Calculations on B2CaNiRu (I-4m2, #119) with r2SCAN meta-GGA yield a net magnetic moment of 0.00 μB/formula unit.
With SCAN, we obtain for Ir2O5Pb2 (P4/mmm, #123) (remark: another spin order may be lower) a total spin moment of 1.64 μB/formula unit.
With HSE12s, we obtain for MnFe (Cmmm) (remark: doubtful: the run may have ended in a false, metastable or unconverged electronic or spin state; other calculations of this phase find no net moment) a total magnetic moment of 5.39 μB per formula unit.
Calculations on Fe2O6Sr (P-31m, #162) with DFT (PBE) yield a net magnetic moment of 0.00 μB per formula unit.
Calculations on Ca2LaO6Ta (Pc, #7) with r2SCAN meta-GGA yield a magnetic moment of 0.00 μB per formula unit.
Calculations on BNa3O3 (Pnnm, #58) with r2SCAN meta-GGA yield a net magnetic moment of 0.00 μB per formula unit.
With r2SCAN meta-GGA, we obtain for CaIrLa2O6 (P2/c, #13) a magnetic moment of 0.00 μB/formula unit.
Calculations on AgHf5Sn3 (P63/mcm, #193) with r2SCAN meta-GGA yield a net moment of 0.00 μB/formula unit.
Calculations on Al2Ir2MgNiTi2 (P-4m2, #115) with r2SCAN meta-GGA yield a total magnetization per formula unit of 0.00 μB.
Calculations on NiAgCo3 (Cm) with DFT (PBEsol) (remark: another spin order may be lower) yield a total magnetization per formula unit of 5.67 μB.
Calculations on Cl2I2Ta (Immm, #71) with r2SCAN+rVV10 yield a magnetic moment of 0.00 μB per formula unit.
Calculations on Y3InN4 (P63/mmc) with r2SCAN meta-GGA yield a total spin moment of 0.00 μB per formula unit.